PBEsol+DMFT run on tetragonal Co2CrS4 (cobalt chromium sulfide) (I-42m) finished: Sommerfeld constant = 56.595 mJ/(mol K²)
r²SCAN+U run on quadruple perovskite PrCu3Fe4O12 finished: vib. entropy (50 K) = 12 J/(mol K), vib. entropy (100 K) = 66 J/(mol K), vib. entropy (200 K) = 214 J/(mol K), vib. entropy (298 K) = 350 J/(mol K), vib. entropy (600 K) = 650 J/(mol K), vib. entropy (1000 K) = 892 J/(mol K)
PBEsol+DMFT run on tetragonal ZrTiPd2Si2 (zirconium titanium palladium silicide) (P-4m2), 67% unlike-species pairs, P-4m2 ordering finished: Sommerfeld constant = 9.354 mJ/(mol K²)
r2SCAN meta-GGA run on LiCeU2Se4 (P2/m) finished: convex hull distance ΔE_hull = 18 meV/atom, energy of cohesion = 5.00 eV atom⁻¹, density of states at the Fermi level = 0.46 per eV per atom, unrenormalized Sommerfeld coefficient γ0 = 8.64 mJ/(mol K²), D_calc = 7.61 g/cc, SOC-corrected formation energy = -1.656 eV atom⁻¹
r2SCAN meta-GGA run on orthorhombic Sc3MnC4 (scandium manganese carbide) (Immm) finished: convex hull distance ΔE_hull = 0.0 meV/atom, energy of cohesion = 6.27 eV atom⁻¹, density of states at the Fermi level = 0.25 per eV per atom, unrenormalized Sommerfeld coefficient γ0 = 4.64 mJ/(mol K²), D_calc = 4.33 g/cc
PBEsol+DMFT run on orthorhombic NiPt intermetallic (Pmma), at p = 3 GPa finished: Sommerfeld constant = 17.034 mJ/(mol K²); vs measured: Pt0.5Ni0.5 (alloy, disordered fcc, Fm-3m) at ambient pressure: Sommerfeld coefficient 12.81 mJ/(mol K²) (polycrystal, disordered, low-temperature specific heat)
r2SCAN meta-GGA run on trigonal La2Pd12P7 (lanthanum palladium phosphide) (P-3) finished: convex hull distance ΔE_hull = 21 meV/atom, energy of cohesion = 4.62 eV atom⁻¹, density of states at the Fermi level = 0.46 per eV per atom, unrenormalized Sommerfeld coefficient γ0 = 22.9 mJ/(mol K²), D_calc = 8.72 g/cc
PBEsol+DMFT run on ScPd5Sb (P4/mmm) finished: Sommerfeld constant = 3.913 mJ/(mol K²)
r2SCAN meta-GGA run on tetragonal La2RhGa10 intermetallic (I4/mmm) finished: convex hull distance ΔE_hull = 0.0 meV/atom, energy of cohesion = 3.82 eV atom⁻¹, density of states at the Fermi level = 0.29 per eV per atom, unrenormalized Sommerfeld coefficient γ0 = 8.8 mJ/(mol K²), D_calc = 7.11 g/cc
r2SCAN meta-GGA run on orthorhombic HfV14W intermetallic (Cmmm) finished: convex hull distance ΔE_hull = 57 meV/atom, energy of cohesion = 4.95 eV atom⁻¹, density of states at the Fermi level = 1.25 per eV per atom, unrenormalized Sommerfeld coefficient γ0 = 47.0 mJ/(mol K²), D_calc = 7.86 g/cc, SOC-corrected formation energy = 0.037 eV atom⁻¹
r2SCAN meta-GGA run on Nb3Ru (P4/mmm) finished: softest optical mode frequency at q = 0 (negative if unstable) = 132.4 1/cm, mean linear expansion coefficient α at 300 K = 5.870 ppm/K, average Grüneisen parameter at 300 K = 1.606, Cp (300 K) = 96.24 J/(mol K), S(298.15 K) = 124.80 J/(mol K)
r2SCAN meta-GGA run on MgCd2ZnO4 (Imma) finished: constant-volume heat capacity (Cv, 50 K) = 28.8 J/(mol K), constant-volume heat capacity (Cv, 100 K) = 80.0 J/(mol K), constant-volume heat capacity (Cv, 200 K) = 144.0 J/(mol K), constant-volume heat capacity (Cv, 298 K) = 169.6 J/(mol K), constant-volume heat capacity (Cv, 600 K) = 191.2 J/(mol K), constant-volume heat capacity (Cv, 1000 K) = 196.8 J/(mol K)
PBEsol+DMFT run on tetragonal BaFeSi3 (barium iron silicide) (I4mm), (100) surface, t_film = 6.4 Å finished: Sommerfeld constant = 37.130 mJ/(mol K²)
r²SCAN, harmonic, at constant volume run on Zr5Si4 (P41212) finished: r2SCAN harmonic phonon heat capacity at 298 K = 199.8 J/(mol K)
r2SCAN meta-GGA run on SrMgAgGe2 (I-4m2) finished: convex hull distance ΔE_hull = 0.0 meV/atom, energy of cohesion = 3.31 eV atom⁻¹, density of states at the Fermi level = 0.22 per eV per atom, unrenormalized Sommerfeld coefficient γ0 = 2.55 mJ/(mol K²), D_calc = 5.48 g/cc
PBEsol+DMFT run on orthorhombic V2MoS8 (vanadium molybdenum sulfide) (Cmm2), at p = 1.5 GPa finished: Sommerfeld constant = 12.21 mJ/(mol K²)
r2SCAN meta-GGA run on monoclinic Mg4NiIn intermetallic (C2/c) finished: convex hull distance ΔE_hull = 14 meV/atom, energy of cohesion = 2.43 eV atom⁻¹, density of states at the Fermi level = 0.39 per eV per atom, unrenormalized Sommerfeld coefficient γ0 = 5.52 mJ/(mol K²), D_calc = 3.68 g/cc
r2SCAN meta-GGA run on La4Ru2Sn (Cc) finished: convex hull distance ΔE_hull = 71 meV/atom, energy of cohesion = 4.96 eV atom⁻¹, density of states at the Fermi level = 0.32 per eV per atom, unrenormalized Sommerfeld coefficient γ0 = 5.39 mJ/(mol K²), D_calc = 7.33 g/cc, SOC-corrected formation energy = -0.448 eV atom⁻¹
r2SCAN meta-GGA run on orthorhombic Ba5PtAu2O (barium platinum gold oxide) (Cmc21) finished: convex hull distance ΔE_hull = 42 meV/atom, energy of cohesion = 4.00 eV atom⁻¹, density of states at the Fermi level = 0.48 per eV per atom, unrenormalized Sommerfeld coefficient γ0 = 10.08 mJ/(mol K²), D_calc = 6.86 g/cc, SOC-corrected formation energy = -1.142 eV atom⁻¹
r2SCAN meta-GGA run on tetragonal ScRh2Sn intermetallic (I4/mmm) finished: convex hull distance ΔE_hull = 0.0 meV/atom, energy of cohesion = 5.48 eV atom⁻¹, density of states at the Fermi level = 0.30 per eV per atom, unrenormalized Sommerfeld coefficient γ0 = 2.80 mJ/(mol K²), D_calc = 9.37 g/cc, SOC-corrected formation energy = -0.937 eV atom⁻¹
r²SCAN, harmonic run on rhombohedral LaMoN3 (lanthanum molybdenum nitride) (R3c) finished: r2SCAN ratio of the top to the bottom of the first phonon gap (1 if gapless) = 1.18, r2SCAN ZPE = 65.9 meV/atom, r²SCAN-calculated S_vib at 298 K = 107.0 J/(mol K)
r²SCAN+rVV10 run on orthorhombic BiAsS3 (Pnma) finished: constant-volume heat capacity (Cv, 50 K) = 40.0 J/(mol K), constant-volume heat capacity (Cv, 100 K) = 78.5 J/(mol K), constant-volume heat capacity (Cv, 200 K) = 108.5 J/(mol K), constant-volume heat capacity (Cv, 298 K) = 117.0 J/(mol K), constant-volume heat capacity (Cv, 600 K) = 122.5 J/(mol K), constant-volume heat capacity (Cv, 1000 K) = 124.0 J/(mol K)
r2SCAN meta-GGA run on Hf6MoIr5 (Cmmm) finished: convex hull distance ΔE_hull = 35 meV/atom, energy of cohesion = 7.52 eV atom⁻¹, density of states at the Fermi level = 0.51 per eV per atom, unrenormalized Sommerfeld coefficient γ0 = 14.3 mJ/(mol K²), D_calc = 16.91 g/cc, SOC-corrected formation energy = -0.903 eV atom⁻¹
a learned potential, harmonic, at constant volume, on a structure that the potential relaxed and DFT didn't run on rhombohedral FeTi2P3O12 (R3c), element: Fe finished: harmonic heat capacity at 298 K by a learned potential = 290 J/(mol K)